Simulation summary

When tetragonal TaNbRuRh (I-4m2) is calculated with r2SCAN meta-GGA, the real part ε1 of the complex permittivity for 633 nm light is 11 and the optical dielectric constant (imaginary part, 633 nm) is 32.

When orthorhombic La3Ni2Ge3 (Cmcm) is calculated with r2SCAN meta-GGA, the real part ε1 of the complex permittivity for 633 nm light is 5.1 and the optical dielectric constant (imaginary part, 633 nm) is 15.

When tetragonal NbWMo (I4mm) is calculated with r2SCAN meta-GGA, the real part ε1 of the complex permittivity for 633 nm light is -1.6 and the optical dielectric constant (imaginary part, 633 nm) is 25.

We ran r2SCAN meta-GGA on Sr2Ni3PdSb4 (P-4m2) and found that its real part ε1 of the complex permittivity for 633 nm light is -3.4 and its optical dielectric constant (imaginary part, 633 nm) is 8.3.

When Hf2TiAl3 (P63/mmc) is calculated with r2SCAN meta-GGA, the real part ε1 of the complex permittivity for 633 nm light is -0.03 and the optical dielectric constant (imaginary part, 633 nm) is 20.

When tetragonal Mg3Rh4Ge (P4/mmm) is calculated with r2SCAN meta-GGA, the real part ε1 of the complex permittivity for 633 nm light is -2.9 and the optical dielectric constant (imaginary part, 633 nm) is 19.

When LaScNi2Ge2 (P-3m1) is calculated with r2SCAN meta-GGA, the real part ε1 of the complex permittivity for 633 nm light is 4.0 and the optical dielectric constant (imaginary part, 633 nm) is 13.

When hexagonal Mg14NiZn (P-6m2) is calculated with r2SCAN meta-GGA, the real part ε1 of the complex permittivity for 633 nm light is -34 and the optical dielectric constant (imaginary part, 633 nm) is 20.

When cubic EuPd3S4 (Pm-3n) is calculated with r2SCAN meta-GGA, the real part ε1 of the complex permittivity for 633 nm light is 9.0 and the optical dielectric constant (imaginary part, 633 nm) is 15.

We ran r2SCAN meta-GGA on orthorhombic CaCu2Al3 (Cmcm) and found that its real part ε1 of the complex permittivity for 633 nm light is 2.9 and its optical dielectric constant (imaginary part, 633 nm) is 31.

We ran r2SCAN meta-GGA on BaAu3In3 (Pmmn) and found that its real part ε1 of the complex permittivity for 633 nm light is -8.8 and its optical dielectric constant (imaginary part, 633 nm) is 14.

When orthorhombic V3Sn (Cmcm) is calculated with r2SCAN meta-GGA, the real part ε1 of the complex permittivity for 633 nm light is 4.0 and the optical dielectric constant (imaginary part, 633 nm) is 23.

We ran r2SCAN meta-GGA on Y2TiNi3Ge4 (P-4m2) and found that its real part ε1 of the complex permittivity for 633 nm light is -0.75 and its optical dielectric constant (imaginary part, 633 nm) is 17.

When orthorhombic RhCuAuZn (Pmmm) is calculated with r2SCAN meta-GGA, the real part ε1 of the complex permittivity for 633 nm light is -3.6 and the optical dielectric constant (imaginary part, 633 nm) is 19.

We ran r2SCAN meta-GGA on CsCl-type LuRh and found that its real part ε1 of the complex permittivity for 633 nm light is -6.1 and its optical dielectric constant (imaginary part, 633 nm) is 10.

When tetragonal Pd9AuIn2 (P4/mmm) is calculated with r2SCAN meta-GGA, the real part ε1 of the complex permittivity for 633 nm light is -9.3 and the optical dielectric constant (imaginary part, 633 nm) is 17.